Computed values

Al2PSb [#160], under biaxial strain of -4.5% in the (10-10) plane
functional: MS1
elastic strain energy: 48.17 meV per atom
average in-plane normal stress (+ tensile, − compressive): -7.098 GPa

In4B6O15 [#146], free carriers (electrons)
functional: r2SCAN with spin–orbit coupling
Seebeck coefficient at 900 K and a carrier concentration of 1e+18 cm⁻³: -560 μV K⁻¹
Seebeck coefficient at 900 K and a carrier concentration of 1e+19 cm⁻³: -362 μV K⁻¹
Seebeck coefficient at 900 K and a carrier concentration of 1e+20 cm⁻³: -177 μV K⁻¹

DyAuGe [#186]
functional: r²SCAN
Vzz(Ge): 3.71 ×10²¹ V/m²
η of the EFG at Ge: 0.00
Ge quadrupolar coupling constant CQ (absolute value): 17.6 MHz
highest nuclear quadrupole resonance frequency of germanium: 2.93 MHz

InSb3S6 [#11]
functional: r2SCAN+rVV10
stiffness matrix element C44: 10.6 GPa
stiffness matrix element C55: 6.0 GPa
stiffness matrix element C66: 0.3 GPa
stiffness matrix element C15: -2.4 GPa
stiffness matrix element C25: 0.9 GPa
stiffness matrix element C35: 4.9 GPa

Sc4GeBiTe2 [#10]
functional: r2SCAN+rVV10
remark: metallic, and in good metals electrons carry most of the heat
B/G: 1.61
longitudinal elastic wave velocity (vl): 4.62 km s⁻¹
transverse wave speed cT: 2.69 km s⁻¹
average sound velocity: 2.99 km s⁻¹
θ_Debye: 306 K
minimum lattice contribution to the thermal conductivity: 0.66 W/mK

K3CeHo2S6 [C2/m]
functional: r2SCAN+rVV10 shifted to the HSE06 gap
refractive index n (λ → ∞): 2.01
high-frequency dielectric constant: 4.02
index of refraction n for 589 nm light: 2.06
long-wavelength birefringence: 0.088
Δn at 589 nm: 0.102
Abbe number Vd: 26

C4H10N2O10Zn [#15]
functional: r2SCAN+rVV10
linear pressure coefficient of Eg: -33.5 meV/GPa
computed band gap volume deformation potential: 0.85 eV
computed dE_g^dir/d ln V: 0.74 eV
bulk modulus B: 25.4 GPa

TaNbRh2 [#123]
functional: r²SCAN
Nb quadrupolar coupling constant CQ (absolute value): 3.44 MHz
highest nuclear quadrupole resonance frequency of niobium: 0.574 MHz
Vzz(Rh): 2.76 ×10²¹ V/m²
η of the EFG at Rh: 0.04

Sc2Pd3Au4 [#12]
functional: r²SCAN
first-neighbor distance r(Sc–Pd): 2.79 Å
first-neighbor distance r(Pd–Au): 2.84 Å
shortest Au–Au distance: 2.85 Å

zinc blende gallium monophosphide [#216], Ga vacancy next to a P vacancy
functional: r²SCAN
remark: the host may rearrange around v_Ga–v_P(-4)
ε(-3/-4) − Ev: 1.84 eV

SrSb2B4O12 [C2/c]
functional: r²SCAN
hull distance: 0.0 meV per atom
E_coh: 5.79 eV/atom
density: 4.28 g/cc
ΔHf (incl. SOC): -2.326 eV/atom

Ti2IrPdCu2Al2 [P-4m2], Fe substituting for Pd, 1 in 4
functional: r²SCAN
a-axis length: 4.279 Å
cell parameter along the c axis: 6.066 Å
average nearest-neighbor distance at the 8-coordinate dopant site: 2.557 Å
volume change per atom: -1.322 %

RbNpWO6 [Imma]
functional: r²SCAN
cell volume per atom: 17 A^3/atom

P6/mmm NbB2(0001) on P4/nmm SnO(001)
functional: r2SCAN+rVV10
remark: this method failed a lab check: work of separation
ideal work of separation: 1.85 J/m^2

PbRu2O6 [#162], with the lattice vectors of PbMn2O6
functional: r²SCAN
lowest ω_opt(Γ) (< 0 if imaginary): -202.0 cm⁻¹

ScIr2In [#225], (110) surface
functional: r²SCAN
surface energy γ: 1.8 J/m^2

Ti2W [#164]
functional: r²SCAN
density: 9.48 g/cc
formation energy with respect to competing phases: 47 meV per atom
density of states at the Fermi level: 1.02 per eV per atom

PdAu5Zn2 [#55]
functional: r²SCAN
Zn quadrupolar coupling constant CQ (absolute value): 0.972 MHz
highest nuclear quadrupole resonance frequency of zinc: 0.283 MHz

CsTbS2 [#194]
functional: r2SCAN+rVV10
average Bader volume of Cs: 34.9 Å³
average Bader volume of Tb: 16.4 Å³
average Bader volume of S: 31.9 Å³

Mo2CrTaN4 [#164]
functional: TM
cell volume per atom: 10 A^3/atom

MnPt2Ni9 [#164], (0001) surface, 18.6 Å thick film
functional: GGA-PBEsol
surface energy γ: 2.0 J/m^2

monolayer SnO on Al(111)
functional: r2SCAN+rVV10
work of adhesion W_adh for rigid separation: 0.469 J/m^2
interlayer distance: 2.79 Å
work function Φ of the contact: 4.11 eV
change in vacuum level upon adsorption of the 2D material: -0.304 eV

K2AuBi [#63]
functional: r2SCAN+rVV10
energy offset between the first and second valence bands: 0.45 eV

TaMoO4 [I41md]
functional: r2SCAN+U
shear elastic modulus: 86 GPa
Young's modulus E: 230 GPa